First-principles data

## CSi5 in P3m1
DFT (LDA) results
unit cell volume (Z = 1): 96.82 Å³

## pyroxene CaZnGe2O6
hybrid DFT (HSE06) results
volume of the unit cell (Z = 4): 483.6 Å³

## tetragonal LuPt2Al2 in P4/nmm
PET-OMat-S (machine-learned potential) results
volume of the unit cell: 181.0 Å³
number of formula units Z: 2

## tetragonal CoAg in P4/nmm
DFT (PBEsol) results
volume of the conventional unit cell (4 atoms): 54.61 Å³

## trigonal NbTaSTe3 in P3m1
r²SCAN+rVV10 results
unit cell volume (6 atoms): 152.8 Å³
volume per atom: 25.47 Å³

## monoclinic KSr2LaGe2Se2S6 in P2_1/m
DFT (PBEsol) results
unit cell volume: 721.8 Å³
number of formula units Z: 2
volume per atom: 25.78 Å³

## orthorhombic TiCoNi2 in Amm2
DFT (r2SCAN) results
unit cell volume: 366.1 Å³
number of formula units Z: 8
volume per atom: 11.44 Å³

## monoclinic Sr7Mo4O19 in C2/m
HSEsol results
cell volume V: 762.6 Å³
number of atoms in the cell: 60

## CaMgZnWO6 in R3
WC results
volume of the unit cell (hexagonal axes, 30 atoms): 344.7 Å³

## YVO4 in I41/amd
r²SCAN+rVV10 results
unit-cell volume: 316.6 Å³
number of atoms in the cell: 24
volume per atom: 13.19 Å³

## tetragonal La3Mg4Sc in P4/mmm
DFT (PBEsol) results
volume of the unit cell (Z = 1): 223.3 Å³
volume per atom: 27.92 Å³

## Ti2NbAl9 in Fmmm
HSEsol results
unit cell volume (48 atoms): 741.0 Å³

## β-TiIr in Pm-3m
DFT (r2SCAN) results
volume of the conventional unit cell (2 atoms): 29.96 Å³
volume per atom: 14.98 Å³

## rhombohedral SrPbTiSnO6 in R3m
DFT (PBE) results
unit cell volume (hexagonal axes, Z = 3): 396.1 Å³
volume per atom: 13.20 Å³

## Hf2Zn in I4/mmm
DFT (r2SCAN) results
unit cell volume (6 atoms): 117.1 Å³

## BaMgC in P4/nmm
DFT (r2SCAN) results
volume of the conventional unit cell (Z = 2): 153.0 Å³

## Cu2HgIn2S5 in Cm
DFT (r2SCAN) results
unit cell volume (Z = 2): 442.6 Å³

## tetragonal BVO4 in I4_1/amd
DFT (r2SCAN) results
conventional cell volume: 190.8 Å³
number of formula units Z: 4

## Y2Au2Ga in Cmmm
DFT (r2SCAN) results
unit cell volume (10 atoms): 221.9 Å³

## EuHgPb in P63mc
r²SCAN+rVV10 results
volume of the conventional unit cell (6 atoms): 170.2 Å³

## δ-Er2S3 in P21/m
PBE+D3 results
cell volume V: 676.5 Å³
number of formula units Z: 6

## orthorhombic LaHfNO2 in I2_12_12_1
DFT (PBEsol) results
cell volume V (Z = 4): 271.8 Å³

## Ti2Nb2SeS in Imma
BEEF-vdW results
unit-cell volume: 448.0 Å³
number of formula units Z: 4

## monoclinic Fe3Al4 in C2/m
DFT (r2SCAN) results
conventional cell volume: 565.7 Å³
number of formula units Z: 6